According to DFT-PBE, rhombohedral TaHfCSi (space group R3m, No. 160) has a unit-cell volume (hexagonal axes, Z = 3) of 178.1 Å³.
At the SevenNet-l3i5+D3(BJ) (machine-learned potential) level, Na3LiBrCl3 (space group Imm2) shows a unit cell volume of 875.5 Å³ and a number of formula units Z of 4.
At the DFT-PBEsol level, AlB2-type Ga2Ba shows a unit-cell volume of 83.32 Å³ and a number of atoms in the cell of 3.
According to DFT-PBEsol, MgIn2ZrN4 (space group I-42m) has a unit-cell volume (16 atoms) of 236.1 Å³ and a volume per atom of 14.76 Å³.
According to HISS, orthorhombic GaAl2Ag3Au3Y3 (space group Imm2, No. 44) has a unit-cell volume of 471.2 Å³ and a number of atoms in the cell of 24.
According to DFT-r2SCAN, BaCuRuAs2 (space group I-4m2) has a unit cell volume of 213.6 Å³ and a number of formula units Z of 2.
At the DFT-PBEsol level, tetragonal Ir2MoMg (space group P4/mmm, No. 123) shows a conventional cell volume (4 atoms) of 59.06 Å³.
According to vdW-DF-cx, hexagonal NbSe2 (space group P-6m2, No. 187) has a volume of the conventional unit cell (Z = 2) of 128.0 Å³.